Q: What does MEAM (force field) give for FePd in Pm-3m (remark: not the ground state)?
A: The conventional cell volume (2 atoms) is 26.27 Å³.

Task: estimate the r2SCAN+SOC result for tetragonal V3MoRu2 in P4/mmm.
Answer: unit cell volume 81.91 Å³ and number of formula units Z 1

Q: What does MACE-MPA-0 (machine-learned potential) give for orthorhombic InGaAsP in Pmm2?
A: The conventional cell volume is 100.5 Å³, the number of formula units Z is 1 and the volume per atom is 25.13 Å³.

Task: estimate the r2SCAN+rVV10 result for tetragonal RbBrF2 in I4/mcm.
Answer: unit-cell volume 347.5 Å³ and number of formula units Z 4

Task: estimate the AM05 result for RbZn2BO3H2 in R32.
Answer: cell volume (hexagonal axes, Z = 3) 400.3 Å³

Q: What does PBE give for orthorhombic ThCoSi in Cmcm?
A: The cell volume V (12 atoms) is 229.8 Å³ and the volume per atom is 19.15 Å³.

Task: estimate the HSE06 result for rhombohedral PbZn3Se4 in R3m.
Answer: unit cell volume (hexagonal axes) 635.4 Å³ and number of atoms in the cell 24

Q: What does PET-MAD-S 1.6 (machine-learned potential) give for orthorhombic ZnCuAl in Ama2 (remark: doubtful: it relaxed to a cell whose proportions differ from the given one's by over 8%)?
A: The volume of the conventional unit cell is 160.5 Å³ and the number of formula units Z is 4.

Q: What does r2SCAN+D3(BJ) give for trigonal ordered WS1.5Se0.5 in P3m1?
A: The unit cell volume (6 atoms) is 112.7 Å³.

Task: estimate the r2SCAN result for orthorhombic Sc2HfPd5 in Pbam.
Answer: volume of the unit cell 271.8 Å³, number of formula units Z 2 and volume per atom 16.99 Å³

Q: What does MACE-MPA-0 (machine-learned potential) give for tetragonal Fe3Co4Cu in P4/mmm?
A: The unit cell volume is 93.32 Å³, the number of formula units Z is 1 and the volume per atom is 11.66 Å³.

Task: estimate the PBE result for monoclinic CoPt3GeSi3 in Pm.
Answer: cell volume V (Z = 1) 118.0 Å³ and volume per atom 14.75 Å³

Q: What does HSE06+D3 give for hexagonal W3B2S9 in P-62m?
A: The volume of the unit cell is 236.9 Å³ and the number of atoms in the cell is 14.

Q: What does r2SCAN+rVV10 give for SnWSe5 in P1?
A: The unit-cell volume is 746.2 Å³ and the number of formula units Z is 4.

Task: estimate the r2SCAN result for tetragonal La2Ru2GeSi in P4mm.
Answer: unit cell volume 131.4 Å³ and number of formula units Z 1

Task: estimate the r2SCAN+U result for post-perovskite iron sesquioxide in Cmcm.
Answer: cell volume V 191.2 Å³ and number of formula units Z 4

Q: What does PBEsol give for tetragonal Ba2NbTiO6 in P4/mmm?
A: The volume of the unit cell is 131.5 Å³ and the number of atoms in the cell is 10.

Task: estimate the SevenNet-0 (machine-learned potential) result for monoclinic Li2TaNbO6 in C2.
Answer: volume of the unit cell 249.3 Å³ and number of formula units Z 2

Q: What does PBEsol give for orthorhombic FrTl2NbSe2S2 in Fmm2?
A: The conventional cell volume is 1011 Å³ and the number of atoms in the cell is 32.

Q: What does PBEsol give for cubic Pd3In in Pm-3m?
A: The unit cell volume (Z = 1) is 62.61 Å³ and the volume per atom is 15.65 Å³.

Q: What does PBE give for monoclinic ordered Mg0.375Zn0.625S in Pm?
A: The cell volume V is 356.4 Å³ and the number of atoms in the cell is 16.

Task: estimate the PBEsol result for TiMoN2 in Pmm2.
Answer: conventional cell volume (4 atoms) 38.44 Å³

Q: What does r2SCAN give for orthorhombic CoNiAs in Amm2?
A: The cell volume V (18 atoms) is 219.6 Å³ and the volume per atom is 12.20 Å³.

Task: estimate the r2SCAN+U result for monoclinic AgCd2Ti2F14 in P2_1.
Answer: conventional cell volume 531.2 Å³, number of atoms in the cell 38 and volume per atom 13.98 Å³